First-principles data

1. La2CuGaAl6 in P4mm: r²SCAN La 5d contribution to N(EF) in states per eV per La atom 0.39, La 4f contribution to N(EF) in states per eV per La atom 0.10, Cu 3d contribution to N(EF) in states per eV per Cu atom 0.051, Ga 4s contribution to N(EF) in states per eV per Ga atom 0.084, Ga 4p contribution to N(EF) in states per eV per Ga atom 0.22, Al 3p contribution to N(EF) in states per eV per Al atom 0.16
2. Hg5In4Cl4 in #12: r²SCAN+rVV10 Hg 5d contribution to N(EF) in states per eV per Hg atom 0.004, In 5s contribution to N(EF) in states per eV per In atom 0.094, In 5p contribution to N(EF) in states per eV per In atom 0.13, Cl 3p contribution to N(EF) in states per eV per Cl atom 0.048
3. La2Cu3AgGa4 in #115: r²SCAN La 5d contribution to N(EF) in states per eV per La atom 1.08, La 4f contribution to N(EF) in states per eV per La atom 0.094, Cu 3d contribution to N(EF) in states per eV per Cu atom 0.16, Ag 4d contribution to N(EF) in states per eV per Ag atom 0.10, Ga 4s contribution to N(EF) in states per eV per Ga atom 0.043, Ga 4p contribution to N(EF) in states per eV per Ga atom 0.63
4. Ti2V4Zn3N3 in C2/c: r²SCAN Ti 3d contribution to N(EF) in states per eV per Ti atom 0.82, V 3d contribution to N(EF) in states per eV per V atom 0.99, Zn 3d contribution to N(EF) in states per eV per Zn atom 0.018, N 2p contribution to N(EF) in states per eV per N atom 0.052